Simulation summary

With r²SCAN, we obtain for Fe4Zn5 [I4/mmm, No. 139] an occupation n_3d per Fe atom of 6.8, a centroid of the occupied Fe 3d PDOS (E_F = 0) of -2.69 eV, an occupation n_3d per Zn atom of 10 and a centroid of the occupied Zn 3d PDOS (E_F = 0) of -7.77 eV.
Calculations on B27 iron monoboride with r²SCAN yield a R at λ = 450 nm of 49 %, a R at λ = 550 nm of 54 %, a R at λ = 633 nm of 57 % and a R at λ = 650 nm of 56 %.
With r²SCAN, we obtain for VMo3Cr4 [Pmmm, No. 47] a Mo–Cr nearest-neighbor distance of 2.57 Å and a V–Cr nearest-neighbor distance of 2.58 Å.
With r²SCAN, we obtain for a neutral Sc-on-In antisite in Sc5Au4In [P4/mmm] (40-atom cell) an avg. 1NN radial relaxation around the defect (+ outward, − inward) of 0.009 Å and a maximum host-atom displacement of 0.353 Å.